Calculated properties

r²SCAN gives K2NpIr3O12 [R-3m, rhombohedral] a distance to the convex hull of 51 meV atom⁻¹, an E_coh of 4.92 eV atom⁻¹, an electronic DOS g(E_F) of 0.23 per eV per atom, a γ_band of 9.7 mJ/(mol K²) and a mass density of 6.64 g cm⁻³.

r²SCAN predicts that MgNiSn3 [Cmmm, orthorhombic] has a distance to the convex hull of 171 meV atom⁻¹, an E_coh of 3.22 eV atom⁻¹, an electronic DOS g(E_F) of 0.33 per eV per atom, a γ_band of 3.85 mJ/(mol K²), a mass density of 6.30 g cm⁻³ and a formation energy with SOC of 0.008 eV atom⁻¹.

r²SCAN predicts that HfTiFeCo [F-43m, cubic] has a distance to the convex hull of 48 meV atom⁻¹, an E_coh of 5.38 eV atom⁻¹, an electronic DOS g(E_F) of 0.38 per eV per atom, a γ_band of 3.60 mJ/(mol K²), a mass density of 9.75 g cm⁻³ and a formation energy with SOC of -0.280 eV atom⁻¹.

r²SCAN predicts that Hf2NbSb [P4/mmm, tetragonal] has a distance to the convex hull of 31 meV atom⁻¹, an E_coh of 5.81 eV atom⁻¹, an electronic DOS g(E_F) of 0.58 per eV per atom, a γ_band of 5.44 mJ/(mol K²), a mass density of 11.5 g cm⁻³ and a formation energy with SOC of -0.384 eV atom⁻¹.